GGA-PBEsol run on CuAs3O8 in C2/m (remark: doubtful: two programs disagree under PBEsol) finished: unit-cell volume (24 atoms) = 314.1 Å³, volume per atom = 13.09 Å³
BEEF-vdW run on Pb4SSe2Te in P2/m finished: unit-cell volume = 252.4 Å³, number of formula units Z = 1